Simulation summary

With PBE+D3(BJ), we obtain for tetragonal PtLiSb$_{3}$ (I4mm) a cell volume (Z = 2) of 204.9 Å³. Calculations on Ag5InSbO6 (P312) with MACE-MPA-0 (machine-learned potential) yield a unit cell volume (13 atoms) of 190.7 Å³ and a volume per atom of 14.67 Å³. Calculations on tetragonal Ca$_{2}$LaNbO$_{6}$ (P4/mmm) with BLYP yield a unit-cell volume of 166.5 Å³, a number of atoms in the cell of 10 and a volume per atom of 16.65 Å³. Calculations on cubic Zr$_{2}$MoPt (Fm$\bar{3}$m) with GGA-PBEsol yield a cell volume (Z = 4) of 285.0 Å³. With r2SCAN+D4, we obtain for SbTeF (Amm2) a unit cell volume of 155.6 Å³ and a number of atoms in the cell of 6. Calculations on hexagonal GdCd$_{3}$ (P6$_{3}$/mmc) with r²SCAN yield a unit-cell volume (8 atoms) of 189.3 Å³. Calculations on monoclinic Nb$_{2}$PtCu (C2/m) with HISS yield a volume of the conventional unit cell (8 atoms) of 123.3 Å³. With rVV10, we obtain for rhombohedral GeZrN$_{2}$ (R$\bar{3}$m) a cell volume (hexagonal axes, 12 atoms) of 161.4 Å³. Calculations on tetragonal KNiP (I4/mmm) with GGA-PBEsol yield a unit cell volume of 539.5 Å³, a number of formula units Z of 8 and a volume per atom of 22.48 Å³. With r²SCAN, we obtain for rhombohedral Sn$_{4}$SiGe$_{3}$ (R3m) a unit cell volume (hexagonal axes, 24 atoms) of 683.2 Å³ and a volume per atom of 28.47 Å³. With GGA-PBEsol, we obtain for trigonal Cd$_{7}$ZnTe$_{8}$ (P3m1) a unit-cell volume (16 atoms) of 534.2 Å³. Calculations on cubic Tm$_{4}$Fe$_{7}$Ge$_{6}$ (Im$\bar{3}$m) with GGA-PBE yield a conventional cell volume of 539.9 Å³ and a number of formula units Z of 2.